Calculated properties

When tetragonal Ca2Ru7B8 in P4_2/m is calculated with r2SCAN meta-GGA, the mean Bader basin volume (Ca) is 13.2 Å³, the mean Bader basin volume (Ru) is 16.5 Å³ and the mean Bader basin volume (B) is 8.0 Å³.
We ran r2SCAN meta-GGA on tetragonal CoPd6Zn in P4/mmm and found that its mean Bader basin volume (Co) is 11.0 Å³, its mean Bader basin volume (Pd) is 15.4 Å³ and its mean Bader basin volume (Zn) is 11.2 Å³.
When triclinic C16H20AuN4NaO4S6 in P-1 is calculated with r2SCAN+rVV10, the mean Bader basin volume (S) is 23.9 Å³.
When trigonal lithium strontium germanate (Li2SrGeO4) in P3_121 is calculated with r2SCAN meta-GGA, the mean Bader basin volume (Li) is 3.0 Å³, the mean Bader basin volume (Sr) is 16.7 Å³, the mean Bader basin volume (Ge) is 8.1 Å³ and the mean Bader basin volume (O) is 16.2 Å³.
When hexagonal Y3Sc in P6_3/mmc is calculated with r2SCAN meta-GGA, the mean Bader basin volume (Y) is 29.4 Å³ and the mean Bader basin volume (Sc) is 36.0 Å³.
We ran r2SCAN+rVV10 on triclinic C17H14ClFN2O in P-1 and found that its mean Bader basin volume (C) is 9.8 Å³, its mean Bader basin volume (H) is 6.3 Å³, its mean Bader basin volume (O) is 18.2 Å³, its mean Bader basin volume (N) is 12.5 Å³, its mean Bader basin volume (Cl) is 30.0 Å³ and its mean Bader basin volume (F) is 15.4 Å³.
When Au3Zn2 in Fdd2 is calculated with r2SCAN meta-GGA, the mean Bader basin volume (Au) is 19.1 Å³ and the mean Bader basin volume (Zn) is 11.7 Å³.
We ran r2SCAN meta-GGA on TaNb4Zn in P4/mmm and found that its mean Bader basin volume (Ta) is 18.8 Å³, its mean Bader basin volume (Nb) is 17.3 Å³ and its mean Bader basin volume (Zn) is 15.9 Å³.
When triclinic NiSi3P2 in P1 is calculated with r2SCAN meta-GGA, the mean Bader basin volume (Ni) is 13.4 Å³, the mean Bader basin volume (Si) is 12.4 Å³ and the mean Bader basin volume (P) is 21.7 Å³.
We ran r2SCAN meta-GGA on rhombohedral Sc4Ru3Ag in R-3m and found that its mean Bader basin volume (Sc) is 10.4 Å³, its mean Bader basin volume (Ru) is 23.9 Å³ and its mean Bader basin volume (Ag) is 22.7 Å³.
When tetragonal CaMg6ZnO8 in P4/mmm is calculated with r2SCAN meta-GGA, the mean Bader basin volume (Ca) is 9.6 Å³, the mean Bader basin volume (Mg) is 4.7 Å³, the mean Bader basin volume (Zn) is 8.5 Å³ and the mean Bader basin volume (O) is 14.3 Å³.
When monoclinic TaVSb4 in Cm is calculated with r2SCAN meta-GGA, the mean Bader basin volume (Ta) is 16.3 Å³, the mean Bader basin volume (V) is 11.9 Å³ and the mean Bader basin volume (Sb) is 25.7 Å³.
When Sc2ZrGa6 in P6/mmm is calculated with r2SCAN meta-GGA, the mean Bader basin volume (Sc) is 12.0 Å³, the mean Bader basin volume (Zr) is 15.8 Å³ and the mean Bader basin volume (Ga) is 19.6 Å³.
When hexagonal MnV3S6 in P6_322 is calculated with r2SCAN meta-GGA, the mean Bader basin volume (Mn) is 10.9 Å³, the mean Bader basin volume (V) is 9.3 Å³ and the mean Bader basin volume (S) is 21.8 Å³.
When rhombohedral Na4BiIn3S8 in R-3m is calculated with r2SCAN meta-GGA, the mean Bader basin volume (Na) is 9.4 Å³, the mean Bader basin volume (Bi) is 20.7 Å³, the mean Bader basin volume (In) is 15.3 Å³ and the mean Bader basin volume (S) is 30.5 Å³.
We ran r2SCAN+U on triclinic MgV5O12 in P1 and found that its mean Bader basin volume (Mg) is 4.8 Å³, its mean Bader basin volume (V) is 7.7 Å³ and its mean Bader basin volume (O) is 16.1 Å³.
When C24H46Cl2P2Pd in P-1 is calculated with r2SCAN+rVV10, the mean Bader basin volume (Pd) is 20.2 Å³, the mean Bader basin volume (C) is 8.6 Å³, the mean Bader basin volume (P) is 9.9 Å³, the mean Bader basin volume (H) is 6.7 Å³ and the mean Bader basin volume (Cl) is 31.7 Å³.
When cubic TcTeS in F-43m is calculated with r2SCAN meta-GGA, the mean Bader basin volume (Tc) is 14.0 Å³, the mean Bader basin volume (Te) is 29.4 Å³ and the mean Bader basin volume (S) is 21.6 Å³.
We ran r2SCAN+rVV10 on monoclinic C10H16BrN3 in Cc and found that its mean Bader basin volume (C) is 9.7 Å³, its mean Bader basin volume (H) is 5.7 Å³, its mean Bader basin volume (N) is 15.8 Å³ and its mean Bader basin volume (Br) is 43.4 Å³.
When tetragonal Mn2Fe2IrPtAl2 in P-4m2 is calculated with r2SCAN meta-GGA, the mean Bader basin volume (Mn) is 10.6 Å³, the mean Bader basin volume (Fe) is 13.2 Å³, the mean Bader basin volume (Ir) is 24.6 Å³, the mean Bader basin volume (Pt) is 24.2 Å³ and the mean Bader basin volume (Al) is 6.0 Å³.
We ran r2SCAN+U on KPuTiO6 in P-31c and found that its mean Bader basin volume (K) is 20.7 Å³, its mean Bader basin volume (Pu) is 13.3 Å³, its mean Bader basin volume (Ti) is 7.0 Å³ and its mean Bader basin volume (O) is 16.6 Å³.
We ran r2SCAN+U on FeSO4 in Pnma and found that its mean Bader basin volume (Fe) is 10.1 Å³, its mean Bader basin volume (S) is 3.4 Å³ and its mean Bader basin volume (O) is 14.4 Å³.
When Ba3La2UN6 in C2/m is calculated with r2SCAN meta-GGA, the mean Bader basin volume (Ba) is 24.9 Å³, the mean Bader basin volume (La) is 20.2 Å³, the mean Bader basin volume (U) is 15.7 Å³ and the mean Bader basin volume (N) is 16.7 Å³.
We ran r2SCAN meta-GGA on rhombohedral EuNpP2 in R-3m and found that its mean Bader basin volume (Eu) is 19.5 Å³, its mean Bader basin volume (Np) is 20.9 Å³ and its mean Bader basin volume (P) is 29.3 Å³.
We ran r2SCAN meta-GGA on Y2Fe2B2CN in P4mm and found that its mean Bader basin volume (Y) is 12.9 Å³, its mean Bader basin volume (Fe) is 12.4 Å³, its mean Bader basin volume (B) is 7.9 Å³, its mean Bader basin volume (C) is 16.0 Å³ and its mean Bader basin volume (N) is 14.3 Å³.
We ran r2SCAN+rVV10 on monoclinic ordered Hf0.5Ti0.5Se2 in P2/m and found that its mean Bader basin volume (Hf) is 12.9 Å³, its mean Bader basin volume (Ti) is 9.7 Å³ and its mean Bader basin volume (Se) is 29.9 Å³.
When monoclinic Sc4SnBiTe2 in P2/m is calculated with r2SCAN+rVV10, the mean Bader basin volume (Sc) is 12.6 Å³, the mean Bader basin volume (Sn) is 38.3 Å³, the mean Bader basin volume (Bi) is 39.5 Å³ and the mean Bader basin volume (Te) is 38.8 Å³.
When Ta6MnGa2 in P-62m is calculated with r2SCAN meta-GGA, the mean Bader basin volume (Ta) is 16.5 Å³, the mean Bader basin volume (Mn) is 14.8 Å³ and the mean Bader basin volume (Ga) is 17.3 Å³.
We ran r2SCAN+rVV10 on triclinic C17H16N2O4 in P-1 and found that its mean Bader basin volume (C) is 9.4 Å³, its mean Bader basin volume (H) is 6.1 Å³, its mean Bader basin volume (O) is 15.9 Å³ and its mean Bader basin volume (N) is 13.1 Å³.
We ran r2SCAN meta-GGA on tetragonal BaAgAu2Sn in I-4m2 and found that its mean Bader basin volume (Ba) is 26.5 Å³, its mean Bader basin volume (Ag) is 21.4 Å³, its mean Bader basin volume (Au) is 27.1 Å³ and its mean Bader basin volume (Sn) is 24.3 Å³.
We ran r2SCAN meta-GGA on hexagonal CaMg2Zn3 in P6_3/mmc and found that its mean Bader basin volume (Ca) is 14.5 Å³, its mean Bader basin volume (Mg) is 8.4 Å³ and its mean Bader basin volume (Zn) is 29.5 Å³.
We ran r2SCAN+rVV10 on monoclinic Tl3Nd2DyS6 in C2/m and found that its mean Bader basin volume (Tl) is 30.1 Å³, its mean Bader basin volume (Nd) is 19.1 Å³, its mean Bader basin volume (Dy) is 15.8 Å³ and its mean Bader basin volume (S) is 29.9 Å³.